Calculated properties

[derived from AMSET without the carriers' screening of phonons (r2SCAN's bands fitted to HSE06's, with spin-orbit coupling), and from the phonons' Boltzmann equation (r2SCAN+U)] Tl2Ni2O7 [No. 227], temperature: 300: peak figure of merit with electrons at 900 K for the lattice scaled from 300 K = 0.71